DFT results

Th₂Fe₂In (Cmmm, orthorhombic) was studied in DFT-r2SCAN, where its hull distance equals 57 meV per atom, its E_coh per atom equals 4.84 eV per atom, its N(EF) equals 0.83 per eV per atom, its bare Sommerfeld coefficient equals 9.75 mJ/(mol K²), its density ρ equals 9.87 g cm⁻³ and its formation enthalpy with spin-orbit coupling equals -0.136 eV per atom.
Within DFT-r2SCAN, NbZn7 (Fm-3m) is found to have a hull distance of 63 meV per atom, an E_coh per atom of 2.14 eV per atom, a N(EF) of 0.25 per eV per atom, a bare Sommerfeld coefficient of 4.72 mJ/(mol K²) and a density ρ of 7.68 g cm⁻³.
SrRh₆P₄ (P6̄m2, hexagonal) was studied in DFT-r2SCAN, where its hull distance equals 102 meV per atom, its E_coh per atom equals 5.22 eV per atom, its N(EF) equals 0.49 per eV per atom, its bare Sommerfeld coefficient equals 12.6 mJ/(mol K²) and its density ρ equals 8.68 g cm⁻³.
Y₃TiPt₁₂ (P4/mmm, tetragonal) was studied in DFT-r2SCAN, where its hull distance equals 2 meV per atom, its E_coh per atom equals 6.35 eV per atom, its N(EF) equals 0.59 per eV per atom, its bare Sommerfeld coefficient equals 22.2 mJ/(mol K²), its density ρ equals 16.57 g cm⁻³ and its formation enthalpy with spin-orbit coupling equals -0.988 eV per atom.
SrPdAgIn (R3m, rhombohedral) was studied in DFT-r2SCAN, where its hull distance equals 53 meV per atom, its E_coh per atom equals 3.29 eV per atom, its N(EF) equals 0.46 per eV per atom, its bare Sommerfeld coefficient equals 4.32 mJ/(mol K²) and its density ρ equals 6.87 g cm⁻³.
Within DFT-r2SCAN, Mg2PtCu3 (R-3m) is found to have a hull distance of 0.0 meV per atom, an E_coh per atom of 3.84 eV per atom, a N(EF) of 0.26 per eV per atom, a bare Sommerfeld coefficient of 3.66 mJ/(mol K²), a density ρ of 8.20 g cm⁻³ and a formation enthalpy with spin-orbit coupling of -0.374 eV per atom.
Y₄SiTe₃ (Cmmm, orthorhombic) was studied in r2SCAN+rVV10, where its hull distance equals 9 meV per atom, its E_coh per atom equals 5.20 eV per atom, its N(EF) equals 0.39 per eV per atom, its bare Sommerfeld coefficient equals 7.28 mJ/(mol K²), its density ρ equals 5.65 g cm⁻³ and its formation enthalpy with spin-orbit coupling equals -1.484 eV per atom.
Within r2SCAN+rVV10, Ba₆Au₂HI₃ (C2/m, monoclinic) is found to have a hull distance of 44 meV per atom, an E_coh per atom of 3.44 eV per atom, a N(EF) of 0.11 per eV per atom, a bare Sommerfeld coefficient of 3.0 mJ/(mol K²), a density ρ of 5.71 g cm⁻³ and a formation enthalpy with spin-orbit coupling of -1.128 eV per atom.
Within DFT-r2SCAN, Ba₂GaF₈ (P1̄, triclinic) is found to have a hull distance of 68 meV per atom, an E_coh per atom of 4.59 eV per atom, a N(EF) of 0.61 per eV per atom, a bare Sommerfeld coefficient of 15.7 mJ/(mol K²) and a density ρ of 5.11 g cm⁻³.
Ta₂FeRh (P4/mmm, tetragonal) was studied in DFT-r2SCAN, where its hull distance equals 105 meV per atom, its E_coh per atom equals 6.72 eV per atom, its N(EF) equals 1.01 per eV per atom, its bare Sommerfeld coefficient equals 9.52 mJ/(mol K²), its density ρ equals 14.3 g cm⁻³ and its formation enthalpy with spin-orbit coupling equals -0.223 eV per atom.
Within DFT-r2SCAN, SrAu₅Al (I4̄m2, tetragonal) is found to have a hull distance of 12 meV per atom, an E_coh per atom of 3.73 eV per atom, a N(EF) of 0.31 per eV per atom, a bare Sommerfeld coefficient of 5.18 mJ/(mol K²), a density ρ of 13.31 g cm⁻³ and a formation enthalpy with spin-orbit coupling of -0.519 eV per atom.
Within DFT-r2SCAN, Y₄AlSb (F4̄3m, cubic) is found to have a hull distance of 75 meV per atom, an E_coh per atom of 4.36 eV per atom, a N(EF) of 0.47 per eV per atom, a bare Sommerfeld coefficient of 6.60 mJ/(mol K²), a density ρ of 4.91 g cm⁻³ and a formation enthalpy with spin-orbit coupling of -0.595 eV per atom.
TlCu₂MnS₄ (I4̄2m, tetragonal) was studied in DFT-r2SCAN, where its hull distance equals 30 meV per atom, its E_coh per atom equals 3.62 eV per atom, its N(EF) equals 0.37 per eV per atom, its bare Sommerfeld coefficient equals 6.88 mJ/(mol K²), its density ρ equals 5.21 g cm⁻³ and its formation enthalpy with spin-orbit coupling equals -0.503 eV per atom.
Rh2PtGe (Cmcm) was studied in DFT-r2SCAN, where its hull distance equals 98 meV per atom, its E_coh per atom equals 5.39 eV per atom, its N(EF) equals 0.80 per eV per atom, its bare Sommerfeld coefficient equals 7.52 mJ/(mol K²), its density ρ equals 13.65 g cm⁻³ and its formation enthalpy with spin-orbit coupling equals -0.275 eV per atom.
Within DFT-r2SCAN, La₂ScGe₂ (Immm, orthorhombic) is found to have a hull distance of 68 meV per atom, an E_coh per atom of 4.80 eV per atom, a N(EF) of 0.43 per eV per atom, a bare Sommerfeld coefficient of 5.10 mJ/(mol K²) and a density ρ of 5.85 g cm⁻³.
Mn₄Pd₁₅Au (P4/mmm, tetragonal) was studied in DFT-r2SCAN, where its hull distance equals 6 meV per atom, its E_coh per atom equals 4.20 eV per atom, its N(EF) equals 0.85 per eV per atom, its bare Sommerfeld coefficient equals 40.0 mJ/(mol K²), its density ρ equals 11.14 g cm⁻³ and its formation enthalpy with spin-orbit coupling equals -0.305 eV per atom.
Within DFT-r2SCAN, Zn₃Ga₃Al₂ (P1̄, triclinic) is found to have a hull distance of 84 meV per atom, an E_coh per atom of 2.43 eV per atom, a N(EF) of 0.32 per eV per atom, a bare Sommerfeld coefficient of 6.08 mJ/(mol K²) and a density ρ of 5.87 g cm⁻³.
Within r2SCAN+rVV10, Hf₂Te₃ (C2/m, monoclinic) is found to have a hull distance of 48 meV per atom, an E_coh per atom of 5.05 eV per atom, a N(EF) of 0.39 per eV per atom, a bare Sommerfeld coefficient of 4.60 mJ/(mol K²), a density ρ of 8.95 g cm⁻³ and a formation enthalpy with spin-orbit coupling of -0.864 eV per atom.
Within DFT-r2SCAN, Sc₃Fe₂Co₇ (R3̄m, rhombohedral) is found to have a hull distance of 42 meV per atom, an E_coh per atom of 4.76 eV per atom, a N(EF) of 0.61 per eV per atom, a bare Sommerfeld coefficient of 17.3 mJ/(mol K²) and a density ρ of 6.75 g cm⁻³.
Within DFT-r2SCAN, Sc₂IrSi₂ (C2/m, monoclinic) is found to have a hull distance of 42 meV per atom, an E_coh per atom of 5.96 eV per atom, a N(EF) of 0.52 per eV per atom, a bare Sommerfeld coefficient of 6.10 mJ/(mol K²), a density ρ of 6.59 g cm⁻³ and a formation enthalpy with spin-orbit coupling of -1.050 eV per atom.
Ag₃Au₁₂Zn (P4/mmm, tetragonal) was studied in DFT-r2SCAN, where its hull distance equals 6 meV per atom, its E_coh per atom equals 3.27 eV per atom, its N(EF) equals 0.27 per eV per atom, its bare Sommerfeld coefficient equals 10.2 mJ/(mol K²), its density ρ equals 16.58 g cm⁻³ and its formation enthalpy with spin-orbit coupling equals -0.077 eV per atom.
Ba₃Ag₄Sn₂ (C2/m, monoclinic) was studied in DFT-r2SCAN, where its hull distance equals 55 meV per atom, its E_coh per atom equals 3.11 eV per atom, its N(EF) equals 0.48 per eV per atom, its bare Sommerfeld coefficient equals 10.17 mJ/(mol K²), its density ρ equals 6.20 g cm⁻³ and its formation enthalpy with spin-orbit coupling equals -0.432 eV per atom.
Ta₇Nb₅ (Cmmm, orthorhombic) was studied in DFT-r2SCAN, where its hull distance equals 5 meV per atom, its E_coh per atom equals 7.32 eV per atom, its N(EF) equals 1.33 per eV per atom, its bare Sommerfeld coefficient equals 37.7 mJ/(mol K²), its density ρ equals 13.29 g cm⁻³ and its formation enthalpy with spin-orbit coupling equals -0.005 eV per atom.
TlMn₃(CO₃)₄ (R32, rhombohedral) was studied in r2SCAN+U, where its hull distance equals 36 meV per atom, its N(EF) equals 0.05 per eV per atom, its bare Sommerfeld coefficient equals 2.2 mJ/(mol K²), its density ρ equals 4.46 g cm⁻³ and its formation enthalpy with spin-orbit coupling equals -1.674 eV per atom.
ScRhPtSn (I4̄m2, tetragonal) was studied in DFT-r2SCAN, where its hull distance equals 57 meV per atom, its E_coh per atom equals 5.53 eV per atom, its N(EF) equals 0.26 per eV per atom, its bare Sommerfeld coefficient equals 2.48 mJ/(mol K²), its density ρ equals 11.36 g cm⁻³ and its formation enthalpy with spin-orbit coupling equals -0.912 eV per atom.
Na3AmBi2 (P-3m1) was studied in r2SCAN+rVV10, where its hull distance equals 38 meV per atom, its E_coh per atom equals 2.42 eV per atom, its N(EF) equals 0.43 per eV per atom, its bare Sommerfeld coefficient equals 6.06 mJ/(mol K²), its density ρ equals 7.03 g cm⁻³ and its formation enthalpy with spin-orbit coupling equals -0.573 eV per atom.
Within DFT-r2SCAN, Zr₂FeRu₅B₂ (P4/mbm, tetragonal) is found to have a hull distance of 0.0 meV per atom, an E_coh per atom of 6.57 eV per atom, a N(EF) of 0.43 per eV per atom, a bare Sommerfeld coefficient of 10.1 mJ/(mol K²) and a density ρ of 9.62 g cm⁻³.
PtAu₁₅ (P6̄m2, hexagonal) was studied in DFT-r2SCAN, where its hull distance equals 12 meV per atom, its E_coh per atom equals 3.55 eV per atom, its N(EF) equals 0.34 per eV per atom, its bare Sommerfeld coefficient equals 13.0 mJ/(mol K²), its density ρ equals 18.77 g cm⁻³ and its formation enthalpy with spin-orbit coupling equals 0.013 eV per atom.
Within DFT-r2SCAN, UPd2Ge2 (I4/mmm) is found to have a hull distance of 0.0 meV per atom, an E_coh per atom of 4.88 eV per atom, a N(EF) of 0.66 per eV per atom, a bare Sommerfeld coefficient of 7.80 mJ/(mol K²), a density ρ of 10.69 g cm⁻³ and a formation enthalpy with spin-orbit coupling of -0.588 eV per atom.
Within r2SCAN+rVV10, Ba₆BiSe₂Br₃ (C2/m, monoclinic) is found to have a hull distance of 19 meV per atom, an E_coh per atom of 4.16 eV per atom, a N(EF) of 0.37 per eV per atom, a bare Sommerfeld coefficient of 10.4 mJ/(mol K²), a density ρ of 5.26 g cm⁻³ and a formation enthalpy with spin-orbit coupling of -2.006 eV per atom.
Within DFT-r2SCAN, Hf₃V₈Mo (P3m1, trigonal) is found to have a hull distance of 52 meV per atom, an E_coh per atom of 5.17 eV per atom, a N(EF) of 1.54 per eV per atom, a bare Sommerfeld coefficient of 43.4 mJ/(mol K²), a density ρ of 9.24 g cm⁻³ and a formation enthalpy with spin-orbit coupling of 0.002 eV per atom.
Within DFT-r2SCAN, ScZrAs₂ (R3̄m, rhombohedral) is found to have a hull distance of 14 meV per atom, an E_coh per atom of 5.32 eV per atom, a N(EF) of 0.43 per eV per atom, a bare Sommerfeld coefficient of 4.08 mJ/(mol K²) and a density ρ of 5.84 g cm⁻³.